Simulation summary

Task: estimate the DFT (r2SCAN) result for ThCF (C2/m).
Answer: energy above the convex hull 0.0 meV/atom, cohesive energy E$_c$ 6.96 eV per atom, D(E$_F$) 0.22 per eV per atom, band value of the electronic specific heat coefficient 1.53 mJ/(mol K²), density ρ 9.30 g/cm3 and E$_{form}$ (SOC) -2.139 eV per atom

Task: estimate the DFT (r2SCAN) result for BaCa2Au3 (Cmmm).
Answer: energy above the convex hull 67 meV/atom, cohesive energy E$_c$ 3.51 eV per atom, D(E$_F$) 0.62 per eV per atom, band value of the electronic specific heat coefficient 8.76 mJ/(mol K²), density ρ 8.56 g/cm3 and E$_{form}$ (SOC) -0.762 eV per atom